DFT results

1. hexagonal LaPdHg (P-62m): HSE06 hybrid DFT calculated band-gap energy 0.0 eV
2. In3GaP3Sb (Cm): LAK calculated band-gap energy 0.2 eV
3. C16H14O4S2 (P-1): r²SCAN+rVV10 shifted to the HSE06 gap absorption threshold for vertical transitions at α = 1 μm⁻¹ 3.87 eV, calculated E_onset − Eg 0.09 eV, absorption threshold for vertical transitions at α = 10 μm⁻¹ 4.01 eV, direct contribution to the absorption coefficient at 589 nm 0.00 per μm, theoretical maximum power conversion efficiency of a 0.5 μm thick solar cell from direct absorption 0.1 %
4. NaAgCeCl6 (P-31c): r²SCAN+rVV10 shifted to the HSE06 gap calculated E_onset − Eg 0.13 eV, absorption threshold for vertical transitions at α = 10 μm⁻¹ 2.29 eV, direct contribution to the absorption coefficient at 589 nm 0.00 per μm, theoretical maximum power conversion efficiency of a 0.5 μm thick solar cell from direct absorption 12.0 %
5. C11H13N5O5 (P1): r²SCAN+rVV10 splitting of the top two valence bands 0.04 eV
6. rhombohedral ScIn(BO3)2 (R-3), Be_B center: r²SCAN with HSE06 band edges (remark: further charges may be stable) ZPL of the conduction-band-to-defect transition (initial charge state 0) 4.51 eV, lattice relaxation energy for electron capture by the 0 charge state 1.27 eV, mean energy of the phonons coupled to electron capture by a center of charge 0 70 meV, lower limit on the Huang–Rhys factor for electron capture by a center of charge 0 18.2, classical energy barrier to non-radiative electron capture by the defect in charge state 0 2.09 eV, peak emission energy Eem for electron capture at charge 0 (if radiative) 3.25 eV
7. rhombohedral Y8BiAs3Te4 (R-3m): r²SCAN+rVV10 volume-normalized absorption cross section of a small nanosphere in water (400–700 nm) 11 μm²/μm³, volume-normalized absorption cross section of a small nanosphere in water (700–1350 nm) 15 μm²/μm³
8. rhombohedral MgAl10O16 (R3m): Slack's formula on r²SCAN's elastic constants κL (Slack, 300 K) 12.8 W/mK